Crystal, Symmetry, Theory, Shortest distance between two atoms [Å]
Pd2Ca3As4, C2/m, r²SCAN, 2.411